When Hf2PdPt5 (space group #139) is calculated with r2SCAN meta-GGA, the unit cell volume is 256.4 Å³ and the number of formula units Z is 2.

We ran MACE-MPA-0 (machine-learned potential) on double perovskite Cs2CuSbCl6 and found that its volume of the unit cell (Z = 4) is 1183 Å³.

We ran r2SCAN+D3(BJ) on C2H6Zn (space group #14) and found that its cell volume (Z = 4) is 333.4 Å³.

We ran HSE06 hybrid DFT on ScAu2Zn (space group #225) and found that its volume of the unit cell is 281.4 Å³, its number of formula units Z is 4 and its volume per atom is 17.59 Å³.

We ran r2SCAN meta-GGA on ZrTaP (space group Pnma) and found that its volume of the unit cell (12 atoms) is 203.5 Å³.

We ran PET-OMAD-S (machine-learned potential) on WVC2 (space group P-6m2) and found that its unit cell volume (Z = 1) is 44.91 Å³.

We ran rMS-RPBEl on omega-phase titanium and found that its unit cell volume (3 atoms) is 51.58 Å³.

When CaSnPbTe3 (space group #44) is calculated with SCAN+rVV10, the unit cell volume is 394.1 Å³, the number of formula units Z is 2 and the volume per atom is 32.84 Å³.